DFT results

According to DFT-LDA, C7H6Bi2 (space group P21) (remark: doubtful: it includes the strain energy of another functional's geometry) has a heat of formation of 0.25 eV per atom.
According to r2SCAN meta-GGA, InPd2Sr2 (space group Fdd2, no. 43) has a heat of formation of -0.69 eV per atom.
At the r2SCAN meta-GGA level, Zn2Ti3O8 (space group C2/m) shows a heat of formation of -2.77 eV per atom.
At the DFT-LDA level, CuAu3Sc4 (space group P4/mmm, no. 123) shows a heat of formation of -0.70 eV per atom.
At the r2SCAN+rVV10 level, Be4GeTe5 (space group P3m1, no. 156) shows a heat of formation of -0.35 eV per atom.
At the r2SCAN meta-GGA level, Sn2CdMgP2As2 (space group P1, no. 1) shows a heat of formation of -0.30 eV per atom.
At the DFT (PBEsol) level, CuPdYLa (space group Amm2, no. 38) shows a heat of formation of -0.49 eV per atom.
At the r2SCAN meta-GGA level, In5NbSc6 (space group Cmmm, no. 65) shows a heat of formation of -0.46 eV per atom.
According to r2SCAN+rVV10, C14H18N4O12Zn (space group P-1, no. 2) has a heat of formation of -0.56 eV per atom.
According to r2SCAN meta-GGA, TaRh2Ge (space group I4/mmm, no. 139) has a heat of formation of -0.55 eV per atom.
According to PET-MAD-S 1.6 (machine-learned potential), CaMg2Ga4 (space group I4/mmm) has a heat of formation of -0.29 eV per atom.
At the r2SCAN meta-GGA level, Zn4Mg3Ca (space group Pmma, no. 51) shows a heat of formation of -0.11 eV per atom.